Computed values

[r2SCAN+rVV10] calcium copper nitride CaCuN (space group P4/mmm): conventional cell volume (Z = 1) = 45.39 Å³